Simulation summary

Crystal  Space group  Theory  Net magnetic moment [μB per formula unit]
Pb2ZrO5  P2_1/m  r2SCAN+rVV10  0.00